Computed values

Within MACE-MPA-0 (machine-learned potential), Na2CaCl4 (C2/m) is found to have a unit-cell volume of 382.5 Å³, a number of formula units Z of 2 and a volume per atom of 27.32 Å³.